DFT results

r²SCAN gives rhombohedral Ba6Pd2PtAu (space group #146) a shear elastic modulus of 9.8 GPa, an E-modulus of 25.8 GPa, a Poisson's ratio (μ) of 0.31, a mass per unit volume of 5.82 g/cc, a bulk modulus B of 23.1 GPa and an elastic anisotropy (universal index) of 0.19.
r²SCAN predicts that rhombohedral BaAl2O(BO3)2 (space group #155) has a shear elastic modulus of 29.5 GPa, an E-modulus of 80.2 GPa, a Poisson's ratio (μ) of 0.36, a mass per unit volume of 3.02 g/cc, a bulk modulus B of 94.2 GPa and an elastic anisotropy (universal index) of 3.8.
GGA-PBEsol gives orthorhombic PdTe2 (space group #62) a shear elastic modulus of 29 GPa and an E-modulus of 76 GPa.
r²SCAN predicts that ThMo6S8 (space group R-3) has a shear elastic modulus of 59 GPa and an E-modulus of 150 GPa.